When trigonal HfNbC2 (P-3m1) is calculated with PBEsol, the conventional cell volume is 48.95 Å³, the number of formula units Z is 1 and the volume per atom is 12.24 Å³.

We ran r2SCAN on Sr7Os4O19 (C2/m) and found that its volume of the conventional unit cell (60 atoms) is 780.0 Å³.

We ran rVV10 on zero-dimensional perovskite tetracesium lead hexabromide (R-3c) and found that its conventional cell volume (hexagonal axes, Z = 6) is 2775 Å³.

When PdTe2 (Pa-3) is calculated with r2SCAN, the cell volume (12 atoms) is 296.2 Å³.

We ran r2SCAN+D3(BJ)-ATM on tetragonal Sc2ZrGaC (P4/mmm) and found that its cell volume V is 88.37 Å³ and its number of atoms in the cell is 5.

When cubic Mn6Ga2CN (Fm-3m) is calculated with r2SCAN, the conventional cell volume (Z = 4) is 495.2 Å³.

When L10 iron platinum (P4/mmm) is calculated with rev-vdW-DF2, the unit cell volume (2 atoms) is 27.38 Å³.

When C22H10Cl6 (P-1) is calculated with r2SCAN+rVV10, the unit cell volume (76 atoms) is 917.3 Å³.

We ran r2SCAN+rVV10 on Sn3AsTeS (P21/m) and found that its unit cell volume is 367.2 Å³ and its number of formula units Z is 2.

We ran HSE06 on cubic Hf3ZrO (Pm-3m) and found that its unit cell volume is 92.32 Å³, its number of formula units Z is 1 and its volume per atom is 18.46 Å³.

We ran MACE-MPA-0 (machine-learned potential) on tetragonal RhNi4 (I4/m) and found that its cell volume (Z = 2) is 117.2 Å³ and its volume per atom is 11.72 Å³.

We ran MACE-MPA-0 (machine-learned potential) on LiTi2Se4 (Fd-3m) and found that its cell volume is 1240 Å³ and its number of atoms in the cell is 56.

We ran r2SCAN on monoclinic CuMo2O7 (C2) and found that its unit cell volume (Z = 4) is 533.6 Å³ and its volume per atom is 13.34 Å³.

We ran r2SCAN on hexagonal Cu2Si (P6_3/mmc) and found that its volume of the conventional unit cell (6 atoms) is 73.68 Å³ and its volume per atom is 12.28 Å³.

When orthorhombic LaCmPo6 (Amm2) is calculated with r2SCAN+rVV10, the unit cell volume is 554.7 Å³ and the number of atoms in the cell is 16.

We ran r2SCAN on CaSmHf3N5 (P63mc) and found that its unit cell volume (Z = 2) is 260.0 Å³.